Simulation summary

GFN1-xTB (tight binding) predicts that W [Im-3m] has a unit-cell volume (2 atoms) of 34.18 Å³ and a volume per atom of 17.09 Å³. MACE-MPA-0 (machine-learned potential) gives Ba4P2S [Cmce] a unit-cell volume of 1084 Å³ and a number of formula units Z of 4. r²SCAN predicts that sodalite-type Mg4P6N12S has a unit cell volume (Z = 2) of 566.7 Å³. HISS gives intermetallic BaGa [R-3m] a unit cell volume (hexagonal axes) of 474.5 Å³ and a number of formula units Z of 6.